We ran SevenNet-0 (machine-learned potential) on LiBaAs [P6̄m2] and found that its unit cell volume is 84.01 Å³, its number of formula units Z is 1 and its volume per atom is 28.00 Å³. We ran r2SCAN+rVV10 on GeTaS₄ [Amm2] and found that its unit cell volume is 529.9 Å³ and its number of formula units Z is 4. When ScWV₄ [F4̄3m] is calculated with WC, the unit cell volume (24 atoms) is 355.2 Å³ and the volume per atom is 14.80 Å³. We ran r2SCAN+rVV10 on CaFeO₂ [P4̄m2] and found that its unit cell volume is 48.64 Å³, its number of formula units Z is 1 and its volume per atom is 12.16 Å³.